Calculated properties

At the PBEsol level, defect chalcopyrite CdGa2Te4 (space group I-4) shows an αV/3 (300 K) of 8.465 ppm/°C, an average Grüneisen parameter at 300 K of 0.606, a CP(T = 300 K) of 169.61 J/(mol K) and an entropy S at T = 298.15 K of 307.93 J/(mol K).

According to r2SCAN, harmonic, at constant volume, TaO(BO3) (space group Pmma) has a CV(298 K) from r2SCAN harmonic phonons of 96.0 J/(mol K).

According to r2SCAN, harmonic, Cu2ZnSiO4 (space group C222) (element: Cu) has a zero-point energy (r2SCAN) of 73.3 meV/atom, an entropy of lattice vibrations at 298 K at the r2SCAN level of 173.6 J/(mol K), a mean vibration frequency of copper atoms with the r²SCAN meta-GGA of 162 cm⁻¹ and a r²SCAN average force constant of copper of 176 N/m.

At the PET-MAD, harmonic, at constant volume, on a structure that the potential relaxed and DFT didn't level, PbThSe (space group P4/nmm) shows a harmonic vibrational heat capacity at T = 298 K using a machine-learning force field (MLFF) of 73.2 J/(mol K).